formula  symmetry  theory  distance to the next valence band [eV]
tetragonal At2Cl4Cs2Pd  I4/mmm  r2SCAN+rVV10  0.00